a crystalline WZrC2/zirconia stack was studied in r2SCAN with HSE06 band edges (remark: a learned potential made the glass; doubtful), where its hole barrier equals 3.913 eV.